DFT results

Crystal & Symmetry & Theory & Result \\
\hline
Ti4Pt3CoSi8 & Pm & r²SCAN & cell volume (Z = 1) 242.0 Å³; volume per atom 15.13 Å³ \\
Sc$_{2}$HfZn$_{6}$ & P6/mmm & optB88-vdW & cell volume 155.0 Å³; number of atoms in the cell 9 \\
WRu$_{2}$Ge & P4/mmm & PET-OMat-S (machine-learned potential) & cell volume (Z = 1) 57.62 Å³ \\
SrCaZr$_{2}$N$_{4}$ & P4mm & r²SCAN & cell volume 132.3 Å³; number of formula units Z 1 \\
Hf$_{3}$Ge$_{3}$N$_{8}$ & R$\bar{3}$m & PBE & cell volume (hexagonal axes) 504.9 Å³; number of formula units Z 3; volume per atom 12.02 Å³ \\
CsW$_{3}$Cl$_{9}$ & P$\bar{3}$ & PBEsol & cell volume (Z = 2) 680.4 Å³ \\
CsRb(O$_{2}$)$_{2}$ & C2/m & r²SCAN & cell volume (12 atoms) 257.8 Å³ \\
Zn$_{2}$In$_{2}$Te$_{5}$ & C2 & r²SCAN & cell volume (Z = 2) 597.4 Å³ \\
Ba$_{3}$Ag$_{2}$Sn$_{2}$ & C2/m & MACE-MPA-0 (machine-learned potential) & cell volume 511.8 Å³; number of formula units Z 2 \\
tetragonal perovskite KNbO$_{3}$ & - & r²SCAN & cell volume 64.90 Å³; number of atoms in the cell 5; volume per atom 12.98 Å³ \\
Tm$_{2}$V$_{61}$C$_{60}$H$_{3}$ & C2/m & r²SCAN & cell volume (252 atoms) 2286 Å³ \\
BaMg$_{2}$O$_{3}$ & Immm & r²SCAN & cell volume (12 atoms) 158.1 Å³; volume per atom 13.17 Å³ \\
HfZr$_{2}$N$_{3}$ & P$\bar{3}$m1 & LDA & cell volume (6 atoms) 68.61 Å³ \\
InTa2Se2S2 & Imm2 & r²SCAN & cell volume 323.4 Å³; number of atoms in the cell 14 \\
Y4CTe2 & C2/m & PET-OMAD-S (machine-learned potential) & cell volume (Z = 2) 336.4 Å³; volume per atom 24.03 Å³ \\
Ga$_{4}$Al & C2/m & PET-MAD-S 1.6 (machine-learned potential) & cell volume 170.8 Å³; number of atoms in the cell 10; volume per atom 17.08 Å³ \\
Rb$_{2}$LiPuCl$_{6}$ & Fm$\bar{3}$m & r2SCAN+rVV10 & cell volume 1122 Å³; number of formula units Z 4; volume per atom 28.05 Å³ \\
Ga2AlN2P & Imm2 & r²SCAN & cell volume (Z = 2) 164.9 Å³ \\
CdIn$_{4}$Sb$_{4}$Se & Imm2 & HSE06+D3 & cell volume (Z = 2) 645.8 Å³; volume per atom 32.29 Å³ \\
In$_{2}$AlP$_{3}$ & P3m1 & PBE & cell volume 146.5 Å³; number of formula units Z 1 \\
Na$_{4}$Y$_{3}$InSe$_{8}$ & R$\bar{3}$m & r2SCAN+rVV10 & cell volume (hexagonal axes, 48 atoms) 1192 Å³ \\
La$_{2}$Pd$_{6}$Sn & P$\bar{3}$m1 & r²SCAN & cell volume 180.2 Å³; number of formula units Z 1 \\
orthorhombic I & Cmce & PET-MAD-S 1.6+D3(BJ) (machine-learned potential) & cell volume (8 atoms) 323.2 Å³ \\
In$_{4}$N$_{3}$P & P$\bar{4}$3m & r²SCAN & cell volume 142.7 Å³; number of atoms in the cell 8 \\